Simulation summary

C28H34CdN6O10 (space group P-1, No. 2); r2SCAN+rVV10; principal EFG component V_zz at the Cd site -8.56 ×10²¹ V/m²; cadmium electric field gradient (EFG) asymmetry parameter 0.38
RaHCl (space group P4/nmm, No. 129); r2SCAN+rVV10; principal EFG component V_zz at the Ra site 1.02 ×10²¹ V/m²; radium electric field gradient (EFG) asymmetry parameter 0.00; principal EFG component V_zz at the H site 0.00 ×10²¹ V/m²; principal EFG component V_zz at the Cl site -0.85 ×10²¹ V/m²; chlorine electric field gradient (EFG) asymmetry parameter 0.00; magnitude of e²qQ/h at the Cl site 1.69 MHz